First-principles data

According to r2SCAN+U, MgV4O10 in P-1 has a minimum vanadium–oxygen bond distance d_min of 1.67 angstrom and a minimum magnesium–oxygen bond distance d_min of 2.03 angstrom.